First-principles data

Ba2Ag (space group I4/mmm) was studied in r2SCAN+rVV10, where its cohesive energy equals 2.70 eV/atom and its density equals 4.98 g/cm³.
Within r2SCAN+rVV10, Sr6PN (space group #12) is found to have a cohesive energy of 3.08 eV/atom and a density of 3.06 g/cm³.
Within AFQMC, Cs2SiH6 (space group #225) is found to have a cohesive energy of 2.543 eV/atom.